{"compound": "InAlMo2O8", "space_group": "P-3m1", "system": "+1% biaxial strain in the (0001) plane", "method": "DD-r²SCANH", "calculated Eg [eV]": 5.2}
{"compound": "K₃NpS₆Y₂", "space_group": "C2/m", "method": "HSE06", "calculated Eg [eV]": 2.0}
{"compound": "Ir₃Mg₂Ti₂", "space_group": "R-3m", "method": "r2SCAN", "calculated Eg [eV]": 0.0}
{"compound": "Co₂Fe₆NiSi₃", "space_group": "Imm2", "method": "HSE06", "calculated Eg [eV]": 0.0}